Computed values

PBEsol+DMFT at 600 K with a fixed double counting gives Lu2Co3Al (R-3m) a magnetic ions' share of the states at the poorer edge of the gap by DMFT, taken as 0 if there is no gap or a wide band sets it of 0.00 %.